DFT results

O8 Se2 Te1 Ti1 [Ibca] | DFT-r2SCAN | electronic permittivity by r2SCAN 5.06
Mg3 Nb2 O8 [C2/c] | DFT-r2SCAN | electronic permittivity by r2SCAN 3.90
O14 V2 W3 [Cm] | DFT-r2SCAN | electronic permittivity by r2SCAN 5.49
Ag2 Ba1 S2 Se2 Si1 [C2] | DFT-r2SCAN | electronic permittivity by r2SCAN 5.99